First-principles data

hexagonal WN (space group P6̄m2, hexagonal), single platinum impurity atom
functional: r2SCAN
remark: it replaces W; with a chemical potential of 0.0 eV for the replaced atom
solution energy referenced to the solute's elemental chemical potential: 1.18 eV

orthorhombic NiGe, single antimony impurity atom
functional: r2SCAN
remark: it replaces Ge; with a chemical potential of -0.23 eV for the replaced atom
solution energy referenced to the solute's elemental chemical potential: 0.40 eV

Ni3PdSi4 (space group P21/m), dilute Ga solute
functional: r2SCAN
remark: it replaces Si; with a chemical potential of -0.1 eV for the replaced atom
solution energy referenced to the solute's elemental chemical potential: -0.22 eV

Cu3Al (space group Pmmn), dilute Ge solute
functional: r2SCAN
remark: it replaces Al; with a chemical potential of -0.69 eV for the replaced atom
solution energy referenced to the solute's elemental chemical potential: 0.23 eV

Sc₂RuAl₃ (space group P6₃/mmc, hexagonal), single germanium impurity atom
functional: r2SCAN
remark: it replaces Al; with a chemical potential of -0.85 eV for the replaced atom
solution energy referenced to the solute's elemental chemical potential: -1.02 eV

B2 RuSi, single rhodium impurity atom
functional: r2SCAN
remark: it replaces Ru; with a chemical potential of -0.78 eV for the replaced atom
solution energy referenced to the solute's elemental chemical potential: -0.45 eV

CoGa₃ (space group P4₂/mnm, tetragonal), single aluminum impurity atom
functional: r2SCAN
remark: it replaces Ga; with a chemical potential of -0.14 eV for the replaced atom
solution energy referenced to the solute's elemental chemical potential: -0.35 eV

LaAsS (space group Pnma, orthorhombic), single manganese impurity atom
functional: r2SCAN
remark: it replaces La; with a chemical potential of -4.53 eV for the replaced atom
solution energy referenced to the solute's elemental chemical potential: 0.71 eV

Ti₃TaN₄ (space group Pm3̄m, cubic), single aluminum impurity atom
functional: r2SCAN
remark: it replaces Ta; with a chemical potential of -1.56 eV for the replaced atom
solution energy referenced to the solute's elemental chemical potential: -1.60 eV

YFe2Al10 (space group Cmcm), dilute Sn solute
functional: r2SCAN
remark: it replaces Al; with a chemical potential of -0.11 eV for the replaced atom
solution energy referenced to the solute's elemental chemical potential: 0.72 eV

Y₂BiO₂ (space group I4/mmm, tetragonal), single silicon impurity atom
functional: r2SCAN
remark: it replaces Bi; with a chemical potential of -0.93 eV for the replaced atom
solution energy referenced to the solute's elemental chemical potential: 0.80 eV

hexagonal Sb₂Te (space group P3̄m1, trigonal), single silicon impurity atom
functional: r2SCAN+rVV10
remark: it replaces Sb; with a chemical potential of 0.0 eV for the replaced atom
solution energy referenced to the solute's elemental chemical potential: 0.50 eV

Sc₂Co₂₁B₆ (space group Fm3̄m, cubic), single tellurium impurity atom
functional: r2SCAN
remark: it replaces Sc; with a chemical potential of -1.66 eV for the replaced atom
solution energy referenced to the solute's elemental chemical potential: 0.31 eV

BaRu₂Ge₂ (space group Fddd, orthorhombic), single iridium impurity atom
functional: r2SCAN
remark: it replaces Ru; with a chemical potential of -0.4 eV for the replaced atom
solution energy referenced to the solute's elemental chemical potential: -0.98 eV

C54 TiGe2 (space group Fddd), dilute Ag solute
functional: r2SCAN
remark: it replaces Ge; with a chemical potential of 0.0 eV for the replaced atom
solution energy referenced to the solute's elemental chemical potential: 1.31 eV

L12 Ni3Ge (space group Pm-3m), dilute B solute on Ge's site
functional: r2SCAN
remark: with a chemical potential of -0.98 eV for the replaced atom
solution energy referenced to the solute's elemental chemical potential: 0.88 eV

Pt₂ZrGa (space group Cmcm, orthorhombic), single silicon impurity atom
functional: r2SCAN
remark: it replaces Ga; with a chemical potential of -0.72 eV for the replaced atom
solution energy referenced to the solute's elemental chemical potential: -1.02 eV

La₃TiBi₅ (space group P6₃/mcm, hexagonal), single iron impurity atom
functional: r2SCAN+rVV10
remark: it replaces Ti; with a chemical potential of -0.76 eV for the replaced atom
solution energy referenced to the solute's elemental chemical potential: 1.22 eV

TaMoN (space group P4/nmm, tetragonal), single copper impurity atom
functional: r2SCAN
remark: it replaces Ta; with a chemical potential of -1.63 eV for the replaced atom
solution energy referenced to the solute's elemental chemical potential: 1.09 eV

rock-salt NbN, single phosphorus impurity atom
functional: r2SCAN
remark: it replaces N; with a chemical potential of -1.78 eV for the replaced atom
solution energy referenced to the solute's elemental chemical potential: 1.04 eV

epsilon-Cu₃Sn (space group Pmmn, orthorhombic), single niobium impurity atom
functional: r2SCAN
remark: it replaces Cu; with a chemical potential of 0.0 eV for the replaced atom
solution energy referenced to the solute's elemental chemical potential: 0.91 eV

Zr₄CuP (space group P4/mcc, tetragonal), single barium impurity atom
functional: r2SCAN
remark: it replaces Cu; with a chemical potential of -0.27 eV for the replaced atom
solution energy referenced to the solute's elemental chemical potential: 2.61 eV

HoMn4Al8 (space group I4/mmm), dilute Sr solute
functional: r2SCAN
remark: it replaces Ho; with a chemical potential of -1.66 eV for the replaced atom
solution energy referenced to the solute's elemental chemical potential: 0.00 eV

tetragonal SrRuO₃ (space group I4/mcm, tetragonal), single tungsten impurity atom
functional: r2SCAN
remark: it replaces Ru; with a chemical potential of -1.12 eV for the replaced atom
solution energy referenced to the solute's elemental chemical potential: -5.65 eV